DFT results

With r2SCAN+rVV10, we obtain for RbCN3H4 (Pnma, #62) a shear modulus of 14 GPa and a Young's modulus of 35 GPa.